DFT results

r2SCAN run on AgCo2S4 (Fd-3m), neutral missing S atom, S-rich finished: unrelaxed formation energy = 2.13 eV, change of net moment = 0.0 μB